Calculated properties

Task: estimate the HSE result for substitutional As on the Te site (AsTe) in amorphous O66.67Te33.33 (mean over sites) (remark: this method failed its lab check; a learned potential made the glass).
Answer: trap level E_t − E_v (+/0) 2.46 eV, trap depth E_c − E_t (+/0) 1.46 eV, trap level E_t − E_v (0/-) 0.84 eV, trap depth E_c − E_t (0/-) 3.09 eV, trap level E_t − E_v (+/-) 1.65 eV and trap depth E_c − E_t (+/-) 2.27 eV

Task: estimate the r²SCAN result for HfAgGe (space group I4/mmm) (remark: metallic, and in good metals electrons carry most of the heat).
Answer: ratio of bulk to shear moduli (K/G) 2.04, compressional wave velocity 4.40 km s⁻¹, speed of sound (transverse waves) 2.40 km s⁻¹, average acoustic velocity 2.68 km s⁻¹, θ_Debye 304 K and minimum lattice thermal conductivity 0.74 W m⁻¹ K⁻¹

Q: What does HSE give for C6H12N2O5S (space group P-1)?
A: The computed direct band gap is 4.43 eV and the computed E_g^SOC is 4.43 eV.

Task: estimate the r²SCAN result for Ce3Ni2B2N3 (space group I4/mmm).
Answer: local magnetic moment on Ni 0.06 Bohr magnetons

Q: What does r²SCAN + SOC give for Hg3CdSe4 (space group Pmn21) (remark: The undoped crystal's own electrons and holes change the coefficient by 10 μV/K or more up to 10¹⁹ per cm³ at 300 K, up to 10²⁰ at 600 K and up to 10²⁰ at 900 K, and the second set's often at heavier doping and lower temperature too. Those values, of which some even have their sign reversed, hang on the gap, and on giving electrons and holes the same relaxation time. r2SCAN can close a real gap. HSE06 gives these bands a gap of 0.21 eV)?
A: The 300 K conductivity-to-relaxation-time ratio (undoped) is 0.62 ×10¹⁸ per Ω m s, the 600 K conductivity-to-relaxation-time ratio (undoped) is 1.6 ×10¹⁸ per Ω m s and the 900 K conductivity-to-relaxation-time ratio (undoped) is 2.9 ×10¹⁸ per Ω m s.

Task: estimate the r²SCAN result for Cr2RhIr5 (space group Amm2).
Answer: average volume of chromium atoms by Bader partitioning 8.8 Å3, average volume of rhodium atoms by Bader partitioning 13.7 Å3 and average volume of iridium atoms by Bader partitioning 15.5 Å3

Q: What does r²SCAN+rVV10 give for Y2I3 (space group C2/m)?
A: The 4d orbital population per Y atom (occupied states) is 2.0, the mean energy of the filled yttrium 4d states measured from the valence band edge is -2.09 eV, the 5p orbital population per I atom (occupied states) is 5.3 and the mean energy of the filled iodine 5p states measured from the valence band edge is -3.96 eV.

Q: What does r²SCAN+D4 give for P2Te3 (space group R-3m)?
A: The B_0 is 35 GPa.

Task: estimate the r²SCAN result for Sr2ZrGeO6 (space group Fm-3m).
Answer: energy above the convex hull 5 meV/atom, cohesive energy (E_coh) 6.07 eV atom⁻¹ and calculated density 5.81 g/cc

Q: What does RPA@r²SCAN give for ZnCN2 (zinc cyanamide) (space group R-3m)?
A: The E_form is -0.01 eV atom⁻¹.

Task: estimate the HSE result for NiPd3 (space group P63/mmc).
Answer: computed E_gap 0.00 eV

Task: estimate the r²SCAN result for MnFeB2 (space group Amm2).
Answer: elastic shear modulus 188 GPa, Young's modulus E 446 GPa, Poisson's ratio ν 0.19, calculated density 6.62 g/cc, bulk modulus −V(∂P/∂V) 238 GPa and A^U 0.13

Task: estimate the r²SCAN+rVV10 result for InSbSe3 (space group Pnma).
Answer: frequency of the softest optical mode at the Brillouin-zone center 20 1/cm, highest zone-centre vibrational frequency including the LO shift 223 1/cm and mean wavenumber of the polar vibrational modes 64 1/cm

Q: What does r²SCAN + SOC give for hole transport in YbMgSn (space group P-62m) (remark: The undoped crystal's own electrons and holes change the coefficient by 10 μV/K or more up to 10²¹ per cm³ at 300 K, up to 10²¹ at 600 K and up to 10²¹ at 900 K, and the second set's often at heavier doping and lower temperature too. Those values, of which some even have their sign reversed, hang on the overlap, and on giving electrons and holes the same relaxation time. r2SCAN can close a real gap; The holes are so heavy that they may hop rather than move in bands, which the calculation assumes)?
A: The Seebeck coefficient (1e+18 cm⁻³ doping, 600 K) is -114 μV/K, the Seebeck coefficient (1e+19 cm⁻³ doping, 600 K) is -114 μV/K, the Seebeck coefficient (1e+20 cm⁻³ doping, 600 K) is -115 μV/K and the Seebeck coefficient (1e+21 cm⁻³ doping, 600 K) is -127 μV/K.

Task: estimate the r²SCAN result for K3V(O2)4 (space group I-42m).
Answer: 11 component of the elastic stiffness tensor in Voigt notation 90.0 GPa, 12 component of the elastic stiffness tensor in Voigt notation 27.1 GPa, 13 component of the elastic stiffness tensor in Voigt notation 18.9 GPa, 33 component of the elastic stiffness tensor in Voigt notation 59.4 GPa, 44 component of the elastic stiffness tensor in Voigt notation 15.0 GPa and 66 component of the elastic stiffness tensor in Voigt notation 16.1 GPa

Task: estimate the r²SCAN+rVV10 result for CsAu(110) grown on GeSb2Te4(0001).
Answer: work per unit area to separate the interface into two free surfaces 0.347 J/m^2, closest atomic contact across the interface 2.96 Å and interface dipole potential -1.04 eV

Task: estimate the r²SCAN result for Y3Mg2Ir2PtZn (space group Amm2).
Answer: B_0 103 GPa

Q: What does HSE give for Li3FeAl2O6 (space group C2/m)?
A: The computed E_gap is 3.80 eV.

Q: What does r²SCAN+rVV10 give for Cs3PaPu3Se8 (space group R-3m)?
A: The energy offset ΔE to the next same-spin valence band is 0.58 eV and the absolute VBM↑–VBM↓ separation is 1.87 eV.

Task: estimate the r²SCAN+rVV10 result for an electron trapped by its own lattice distortion in Ba4In2Te2Se5 (space group P4/mbm).
Answer: trapping energy 0.26 eV, level depth from the CBM (E_CBM − E) 0.77 eV, lattice distortion energy 0.51 eV and activation energy for hopping 0.10 eV

Task: estimate the r²SCAN+rVV10 result for PdAu2Bi6 (space group P21/c).
Answer: electric field gradient (EFG) V_zz at palladium nuclei 2.62 ×10²¹ V/m², magnitude of the Pd quadrupole coupling constant 41.8 MHz and frequency of the uppermost Pd NQR line 12.4 MHz

Q: What does r²SCAN+D3(BJ) give for HfSn3S6Se2 (space group P3m1) (-3% biaxial strain in the (10-10) plane)?
A: The E_strained − E_unstrained is 13.04 meV/atom and the ⟨σ_∥⟩ (tension positive) is -3.067 GPa.

Q: What does r²SCAN shifted to the HSE06 gap give for Sr2TcO3N (space group Cmcm)?
A: The direct absorption onset at α = 10 μm⁻¹ is 1.26 eV and the photovoltaic efficiency limit of a 0.5 μm film from direct optical transitions is 28.0 %.

Q: What does r²SCAN+U give for AgCrPuO6 (space group P-31c)?
A: The local magnetic moment on Ag is -0.32 Bohr magnetons, the local magnetic moment on Cr is 2.02 Bohr magnetons, the local magnetic moment on Pu is 1.74 Bohr magnetons and the local magnetic moment on O is -0.20 Bohr magnetons.

Q: What does r²SCAN+U give for LuTiO3 (space group Cc)?
A: The 11 component of the elastic stiffness tensor in Voigt notation is 254 GPa, the 12 component of the elastic stiffness tensor in Voigt notation is 103 GPa, the 13 component of the elastic stiffness tensor in Voigt notation is 129 GPa, the 22 component of the elastic stiffness tensor in Voigt notation is 243 GPa, the 23 component of the elastic stiffness tensor in Voigt notation is 127 GPa and the 33 component of the elastic stiffness tensor in Voigt notation is 307 GPa.

Task: estimate the r²SCAN result for Sr3Ta2O7 (space group I4/mmm).
Answer: average volume per atom 13.9 Å³/atom

Q: What does HSE give for Hg3Be3Se4Te2 (space group P3m1)?
A: The E_form is -0.40 eV atom⁻¹.

Q: What does r²SCAN give for the Si 2p core level of Ag2CdSiS4 (space group Pmn21) (reference: silicon, in space group 227)?
A: The core-electron binding energy (CEBE) measured from the VB top is 100.76 eV, the chemical shift of the core level is 1.97 eV, the initial-state CLS is 1.41 eV and the final-state contribution to the core-level shift is 0.56 eV.

Measurements on Pd (Fm-3m) find a resistivity of 11 μΩ cm (bulk) and a resistivity of 10.8 μΩ cm (293 K).
Task: estimate the r²SCAN result for Pd (palladium) (space group R-3m).
Answer: e-ph resistivity at 300 K (I ∥ ab) 15.76 μΩ-cm, phonon-limited resistivity along the c axis at 300 K 25.31 μΩ-cm, λ 0.571 and electron MFP at 300 K 4.683 nm

Q: What does r²SCAN+rVV10 give for amorphous (SiO2)0.78(B2O3)0.159(La2O3)0.061 (remark: a learned potential made the glass)?
A: The longitudinal sound velocity is 4.58 km s⁻¹ and the transverse sound velocity is 2.76 km s⁻¹.

Task: estimate the r²SCAN result for V2GaN (space group R-3m).
Answer: average volume per atom 11.9 Å³/atom

Q: What does r²SCAN shifted to the HSE06 gap give for BaAlPaO5 (space group C2/c)?
A: The zero-frequency electronic refractive index is 1.83, the high-frequency dielectric constant ε_∞ is 3.33, the RI at 589 nm is 1.85, the Δn (long-wavelength limit) is 0.036, the optical birefringence at 589 nm is 0.038 and the Abbe no. is 45.